r²SCAN with HSE06 band edges predicts that Ge-site Mn in chalcopyrite CdGeP2 has a no-phonon line energy for electron trapping by the defect in charge state 0 of 1.02 eV, a Franck-Condon shift d_FC for capture of an electron by a center of charge 0 of 0.15 eV, an average vibrational quantum for electron capture by a centre of charge 0 of 28 meV and an emission peak energy for radiative electron capture in charge state 0 of 0.87 eV.
r²SCAN+rVV10 with HSE06 band edges predicts that a S vacancy defect in β-SnS [Cmcm, no. 63] (remark: further charges may be stable; By its imaginary polar vibration the perfect crystal would distort at 0 K, and these numbers are for the undistorted form) has a zero-phonon line energy E_ZPL for capture of a hole by the defect with charge +1 of 0.31 eV, a relaxation energy for hole capture in charge state +1 of 0.62 eV, an avg. phonon energy (h⁺ capture at q = +1) of 10 meV, a lower bound on the electron–phonon coupling strength (Huang–Rhys S) for hole capture at defect charge +1 of 64.9 and a classical hole capture barrier from the configuration coordinate diagram (initial charge +1) of 0.04 eV.
r²SCAN with HSE06 band edges gives O-site N in Ca5B3O9F [Cm, no. 8] (4b (0.43, 0.23, 0.24)) a no-phonon line energy for electron trapping by the defect in charge state 0 of 3.35 eV, a Franck-Condon shift d_FC for capture of an electron by a center of charge 0 of 1.47 eV, an average vibrational quantum for electron capture by a centre of charge 0 of 73 meV, a classical nonradiative multiphonon (NMP) barrier for electron capture in charge state 0 of 0.60 eV, an emission peak energy for radiative electron capture in charge state 0 of 1.88 eV and a full width at half maximum of the emission band at 300 K for electron capture at charge 0 of 0.82 eV.
r²SCAN with HSE06 band edges predicts that a Te vacancy defect in pyrite-type RuTe2 has a zero-phonon line energy E_ZPL for capture of a hole by the defect with charge +1 of 0.54 eV, a relaxation energy for hole capture in charge state +1 of 0.18 eV, an avg. phonon energy (h⁺ capture at q = +1) of 17 meV, a lower bound on the electron–phonon coupling strength (Huang–Rhys S) for hole capture at defect charge +1 of 10.2, a classical hole capture barrier from the configuration coordinate diagram (initial charge +1) of 0.18 eV and a luminescence peak if a centre of charge +1 captures a hole radiatively of 0.36 eV.
HSE predicts that P on S's site in wurtzite ZnS [P63mc] has a no-phonon line energy for electron trapping by the defect in charge state 0 of 2.55 eV, a Franck-Condon shift d_FC for capture of an electron by a center of charge 0 of 0.43 eV, an average vibrational quantum for electron capture by a centre of charge 0 of 33 meV, a lower-bound estimate of the Huang–Rhys parameter S for electron trapping in charge state 0 of 12.8, a classical nonradiative multiphonon (NMP) barrier for electron capture in charge state 0 of 2.64 eV and an emission peak energy for radiative electron capture in charge state 0 of 2.12 eV.
r²SCAN+rVV10 with HSE06 band edges predicts that interstitial Y in Y2TeSe2 [Immm, no. 71] (remark: further charges may be stable) has a zero-phonon line energy E_ZPL for capture of a hole by the defect with charge +2 of 1.51 eV, a relaxation energy for hole capture in charge state +2 of 0.25 eV, an avg. phonon energy (h⁺ capture at q = +2) of 20 meV, a lower bound on the electron–phonon coupling strength (Huang–Rhys S) for hole capture at defect charge +2 of 12.6, a classical hole capture barrier from the configuration coordinate diagram (initial charge +2) of 1.59 eV and a luminescence peak if a centre of charge +2 captures a hole radiatively of 1.26 eV.
r²SCAN with HSE06 band edges gives an Al vacancy defect in AlGaZnO4 [Imma, no. 74] a no-phonon line energy for electron trapping by the defect in charge state -2 of 2.29 eV, a Franck-Condon shift d_FC for capture of an electron by a center of charge -2 of 1.08 eV, an average vibrational quantum for electron capture by a centre of charge -2 of 62 meV, a lower-bound estimate of the Huang–Rhys parameter S for electron trapping in charge state -2 of 17.3, a classical nonradiative multiphonon (NMP) barrier for electron capture in charge state -2 of 0.34 eV and an emission peak energy for radiative electron capture in charge state -2 of 1.22 eV.
r²SCAN with HSE06 band edges predicts that Cu-site vanadium in GaBeCuSe3 [Cm, no. 8] (remark: further charges may be stable) has a zero-phonon line energy E_ZPL for capture of a hole by the defect with charge 0 of 1.35 eV, a relaxation energy for hole capture in charge state 0 of 0.15 eV, an avg. phonon energy (h⁺ capture at q = 0) of 35 meV, a lower bound on the electron–phonon coupling strength (Huang–Rhys S) for hole capture at defect charge 0 of 4.4, a classical hole capture barrier from the configuration coordinate diagram (initial charge 0) of 2.32 eV and a luminescence peak if a centre of charge 0 captures a hole radiatively of 1.19 eV.
r²SCAN with HSE06 band edges predicts that Mn on Ga's site in AgCd2GaS4 [Pmn21] has a no-phonon line energy for electron trapping by the defect in charge state 0 of 1.15 eV, a Franck-Condon shift d_FC for capture of an electron by a center of charge 0 of 0.28 eV, an average vibrational quantum for electron capture by a centre of charge 0 of 35 meV and an emission peak energy for radiative electron capture in charge state 0 of 0.87 eV.
r²SCAN with HSE06 band edges gives Ga-site Fe in Al3GaAs4 [P-43m, no. 215] a zero-phonon line energy E_ZPL for capture of a hole by the defect with charge -1 of 1.05 eV, a relaxation energy for hole capture in charge state -1 of 0.08 eV, a luminescence peak if a centre of charge -1 captures a hole radiatively of 0.96 eV and a PL FWHM (300 K, hole capture, initial charge -1) of 0.15 eV.
r²SCAN with HSE06 band edges predicts that O-site F in UPbO4 [Pbcm, no. 57] (site multiplicity 8, Wyckoff letter e, coordinates 0.3 0.09 0.58) has a zero-phonon line energy E_ZPL for capture of a hole by the defect with charge 0 of 1.63 eV, a relaxation energy for hole capture in charge state 0 of 0.82 eV, an avg. phonon energy (h⁺ capture at q = 0) of 76 meV, a lower bound on the electron–phonon coupling strength (Huang–Rhys S) for hole capture at defect charge 0 of 10.7, a classical hole capture barrier from the configuration coordinate diagram (initial charge 0) of 0.20 eV and a luminescence peak if a centre of charge 0 captures a hole radiatively of 0.81 eV.
r²SCAN with HSE06 band edges predicts that O-site B in B-Ta2O5 (8f site, fractional coordinates 0.11, 0.45, 0.97) (remark: further charges may be stable) has a zero-phonon line energy E_ZPL for capture of a hole by the defect with charge 0 of 3.92 eV, a relaxation energy for hole capture in charge state 0 of 0.67 eV, an avg. phonon energy (h⁺ capture at q = 0) of 70 meV, a lower bound on the electron–phonon coupling strength (Huang–Rhys S) for hole capture at defect charge 0 of 9.6 and a classical hole capture barrier from the configuration coordinate diagram (initial charge 0) of 3.95 eV.
DD-RSH-CAM gives O-site N in rhombohedral YOF [R-3m, no. 166] a no-phonon line energy for electron trapping by the defect in charge state 0 of 4.61 eV, a Franck-Condon shift d_FC for capture of an electron by a center of charge 0 of 1.38 eV, an average vibrational quantum for electron capture by a centre of charge 0 of 49 meV, a lower-bound estimate of the Huang–Rhys parameter S for electron trapping in charge state 0 of 27.9, a classical nonradiative multiphonon (NMP) barrier for electron capture in charge state 0 of 1.89 eV and an emission peak energy for radiative electron capture in charge state 0 of 3.23 eV.
r²SCAN with HSE06 band edges gives As vacancy in TaRuAs [F-43m] a zero-phonon line energy E_ZPL for capture of a hole by the defect with charge 0 of 0.74 eV, a relaxation energy for hole capture in charge state 0 of 0.13 eV, an avg. phonon energy (h⁺ capture at q = 0) of 18 meV, a lower bound on the electron–phonon coupling strength (Huang–Rhys S) for hole capture at defect charge 0 of 7.1, a classical hole capture barrier from the configuration coordinate diagram (initial charge 0) of 0.75 eV and a luminescence peak if a centre of charge 0 captures a hole radiatively of 0.62 eV.
r²SCAN with HSE06 band edges predicts that interstitial Zn in Zn3Mo2O9 [P21/m] (remark: further charges may be stable) has a zero-phonon line energy E_ZPL for capture of a hole by the defect with charge +1 of 3.21 eV, a relaxation energy for hole capture in charge state +1 of 0.62 eV, an avg. phonon energy (h⁺ capture at q = +1) of 70 meV, a lower bound on the electron–phonon coupling strength (Huang–Rhys S) for hole capture at defect charge +1 of 8.8, a classical hole capture barrier from the configuration coordinate diagram (initial charge +1) of 2.71 eV and a luminescence peak if a centre of charge +1 captures a hole radiatively of 2.59 eV.
r²SCAN+rVV10 with HSE06 band edges predicts that W on the Se site in 3R-WSe2 [R3m, no. 160] (Wyck. 3a, frac. coords. 0 0 0.42) has a no-phonon line energy for electron trapping by the defect in charge state +1 of 0.89 eV, a Franck-Condon shift d_FC for capture of an electron by a center of charge +1 of 0.06 eV, an emission peak energy for radiative electron capture in charge state +1 of 0.83 eV and a full width at half maximum of the emission band at 300 K for electron capture at charge +1 of 0.14 eV.